First-principles data

- Ca2Pd4Sn3Sb in P-4m2: DFT-r2SCAN unit cell volume 225.3 Å³, number of atoms in the cell 10, volume per atom 22.53 Å³
- ZrMoCN in P3m1: DFT-PBE unit cell volume 46.72 Å³, number of atoms in the cell 4
- VNi$_{3}$ in Pmmn: DFT-r2SCAN unit cell volume 87.09 Å³, number of atoms in the cell 8
- BeCd$_{3}$Se$_{2}$Te$_{2}$ in C2: DFT-PBEsol unit cell volume (16 atoms) 440.5 Å³, volume per atom 27.53 Å³
- CuScSn$_{2}$O$_{6}$ in Pmm2: MACE-MPA-0 (machine-learned potential) unit cell volume (Z = 1) 126.8 Å³, volume per atom 12.68 Å³
- K$_{5}$(AsO$_{4}$)F$_{2}$ in Amm2: DFT-r2SCAN unit cell volume 451.0 Å³, number of formula units Z 2, volume per atom 18.79 Å³
- Co6Pd2FeNi in Amm2: PET-OMat-S (machine-learned potential) unit cell volume 236.4 Å³, number of formula units Z 2
- Al3Ga2N3As2 in C2: MS-PBEl unit cell volume 299.7 Å³, number of atoms in the cell 20, volume per atom 14.99 Å³
- CuAuAgIn in I$\bar{4}$m2: DFT-PBEsol unit cell volume (8 atoms) 131.6 Å³
- Co$_{2}$NiSi$_{6}$ in P$\bar{3}$m1: DFT-PBE unit cell volume 116.4 Å³, number of atoms in the cell 9
- Cu2Ni2Mo3O12 in C2/c: r²SCAN+U unit cell volume (76 atoms) 1124 Å³
- Zn16Si16Sb31N in C2: HSEsol unit cell volume 3336 Å³, number of atoms in the cell 128, volume per atom 26.06 Å³